DFT results

When BaSnTeO6 (space group P312, No. 149) is calculated with DFT (r2SCAN) (remark: signs depend on the cell's orientation), the 41 component of the linear electro-optic tensor r is 0.20 pm/V and the 22 component of the linear electro-optic tensor r is 0.12 pm/V. We ran DFT (r2SCAN) on Sc2AgAl9 (space group P4/mmm, No. 123) and found that its unscreened free-electron (Drude) plasma energy is 4.84 eV, its smallest eigenvalue of the unscreened plasma frequency tensor is 3.98 eV, its lowest plasmon energy ħω_pl is 15.37 eV, its −ε1/ε2 at 633 nm is 0.31, its solar absorptance αs (opaque) is 32 % and its visible light transmittance of a 10 nm film is 12 %. When Ag2CdSnSe2S2 (space group Fmm2, No. 42) is calculated with r²SCAN+rVV10, the E_f is -0.40 eV atom⁻¹. We ran r²SCAN+SOC on Cu2ZnSnTe2Se2 (space group Fmm2) (remark: The undoped crystal's own electrons and holes change the coefficient by 10 μV/K or more up to 10²⁰ per cm³ at 300 K, up to 10²⁰ at 600 K and up to 10²¹ at 900 K, and the second set's often at heavier doping and lower temperature too. Those values hang on the overlap, and on giving electrons and holes the same relaxation time. r2SCAN can close a real gap. HSE06 gives these bands a gap of 0.19 eV) and found that its undoped electrical conductivity over relaxation time at room temperature is 8.1 ×10¹⁸ per Ω m s, its undoped electrical conductivity over relaxation time at 600 K is 9.7 ×10¹⁸ per Ω m s and its undoped electrical conductivity over relaxation time at 900 K is 13 ×10¹⁸ per Ω m s. We ran r²SCAN+rVV10 on C9H4CoN2O4 (space group P21/c, No. 14) and found that its volume per atom is 9.6 Å³ per atom. When Cs2K2ZnAs2 (space group R-3m, No. 166) is calculated with hybrid DFT (HSE06), the minimum optical phonon frequency ω_min at the Γ point (imaginary modes negative) is 32.75 1/cm. We ran DFT (r2SCAN) on UPt2Zn4 (space group P42/mnm, No. 136) and found that its net spin moment is 0.00 μB per atom. We ran optB86b-vdW on Nb2PtTe6 (space group C2/m, No. 12) and found that its crystallographic density Dx is 7.88 g/cm³, its formation energy with respect to competing phases is 45 meV per atom and its total density of states (TDOS) at EF is 0.21 per eV per atom. When CsYIn2Br6 (space group R3) is calculated with hybrid DFT (HSE06), the minimum optical phonon frequency ω_min at the Γ point (imaginary modes negative) is 28.20 1/cm. When Y3Co8Ga (space group R3m) is calculated with DFT (r2SCAN), the net spin moment is 0.91 μB per atom. We ran hybrid DFT (HSE06) on conduction electrons in TmMgGa (space group P-62m, No. 189) and found that its peak τ-scaled power factor σS²/τ at room temperature is 2.7 ×10¹⁰ W/(m K² s), its peak τ-scaled power factor σS²/τ at 600 K is 11 ×10¹⁰ W/(m K² s) and its peak τ-scaled power factor σS²/τ at 900 K is 22 ×10¹⁰ W/(m K² s). We ran r²SCAN+SOC on holes in Ag2SeF6 (space group C2/m) and found that its peak τ-scaled power factor σS²/τ at room temperature is 6.6 ×10¹⁰ W/(m K² s), its peak τ-scaled power factor σS²/τ at 600 K is 18 ×10¹⁰ W/(m K² s) and its peak τ-scaled power factor σS²/τ at 900 K is 27 ×10¹⁰ W/(m K² s).